Ga8Ni6Si (#148) / r2SCAN / absorptive part ε2 of the interband dielectric function averaged from 800 to 2500 nm: 16
Au2La3Si3 (#63) / r2SCAN / absorptive part ε2 of the interband dielectric function averaged from 800 to 2500 nm: 25
Ga9Pt2Tb3 (#71) / r2SCAN / absorptive part ε2 of the interband dielectric function averaged from 800 to 2500 nm: 31
Er3NiSi3 (#12) / r2SCAN / absorptive part ε2 of the interband dielectric function averaged from 800 to 2500 nm: 29
CNTa6 (#163) / r2SCAN / absorptive part ε2 of the interband dielectric function averaged from 800 to 2500 nm: 39
Si5Ta6 (#72) / r2SCAN / absorptive part ε2 of the interband dielectric function averaged from 800 to 2500 nm: 43
Ca2Ge3MgPt2 (#8) / r2SCAN / absorptive part ε2 of the interband dielectric function averaged from 800 to 2500 nm: 29
Al3Si2Zr3 (#189) / r2SCAN / absorptive part ε2 of the interband dielectric function averaged from 800 to 2500 nm: 38
AgGe4La2Zn3 (#115) / r2SCAN / absorptive part ε2 of the interband dielectric function averaged from 800 to 2500 nm: 30
Cu8In3Sn (#160) / r2SCAN / absorptive part ε2 of the interband dielectric function averaged from 800 to 2500 nm: 67
Cu2Pd8S (#71) / r2SCAN / absorptive part ε2 of the interband dielectric function averaged from 800 to 2500 nm: 55
ScW2Tc3 (P4/mmm) / r2SCAN / absorptive part ε2 of the interband dielectric function averaged from 800 to 2500 nm: 36
Pt7Si2Ti (#139) / r2SCAN / absorptive part ε2 of the interband dielectric function averaged from 800 to 2500 nm: 29
Ge3LaPt (#10) / r2SCAN / absorptive part ε2 of the interband dielectric function averaged from 800 to 2500 nm: 29
AgGe3Te4 (#6) / r2SCAN+rVV10 / absorptive part ε2 of the interband dielectric function averaged from 800 to 2500 nm: 32
Cu2Si3Zr2 (#63) / r2SCAN / absorptive part ε2 of the interband dielectric function averaged from 800 to 2500 nm: 37
AsLa4S2Sn (#10) / r2SCAN+rVV10 / absorptive part ε2 of the interband dielectric function averaged from 800 to 2500 nm: 8.0
Cu2GeLaSi (#107) / r2SCAN / absorptive part ε2 of the interband dielectric function averaged from 800 to 2500 nm: 18
Ag3Ba2BiSb4 (#115) / r2SCAN+rVV10 / absorptive part ε2 of the interband dielectric function averaged from 800 to 2500 nm: 12
PdRuSc6 (#139) / r2SCAN / absorptive part ε2 of the interband dielectric function averaged from 800 to 2500 nm: 33
Ti4ZnInN2 (P-6m2) / r2SCAN / absorptive part ε2 of the interband dielectric function averaged from 800 to 2500 nm: 39
CaLa4Sn15 (#123) / r2SCAN / absorptive part ε2 of the interband dielectric function averaged from 800 to 2500 nm: 50
TiV8W3 (#156) / r2SCAN / absorptive part ε2 of the interband dielectric function averaged from 800 to 2500 nm: 47
NiPtZr2 (#38) / r2SCAN / absorptive part ε2 of the interband dielectric function averaged from 800 to 2500 nm: 44
Cu2P2Sc (#164) / r2SCAN / absorptive part ε2 of the interband dielectric function averaged from 800 to 2500 nm: 7.8
La2NNiPt (#123) / r2SCAN / absorptive part ε2 of the interband dielectric function averaged from 800 to 2500 nm: 17
As2SbY3 (#164) / r2SCAN+rVV10 / absorptive part ε2 of the interband dielectric function averaged from 800 to 2500 nm: 7.8
TaNbW2B4 (Pmm2) / r2SCAN / absorptive part ε2 of the interband dielectric function averaged from 800 to 2500 nm: 33
CeH3Ir (#63) / r2SCAN / absorptive part ε2 of the interband dielectric function averaged from 800 to 2500 nm: 11